Calculated properties

CaZnSn2 (space group R-3m); r2SCAN meta-GGA; net moment: 0.00 μB/atom
C26H19N3O6 (space group #5); r2SCAN+rVV10; gap slope with pressure: -163 meV/GPa; calculated gap slope with log volume: 1.99 eV; calculated least direct gap slope with log volume: 1.99 eV; hydrostatic bulk modulus: 12.2 GPa